DFT results

crystal  space group  functional  result
ClO$_2$NbF$_6$  Pmmn  r²SCAN+rVV10  unit cell volume 285.0 Å³; number of formula units Z 2
Ru$_2$HfZr  P4/mmm  PET-OMat-S (machine-learned potential)  unit cell volume (4 atoms) 69.08 Å³; volume per atom 17.27 Å³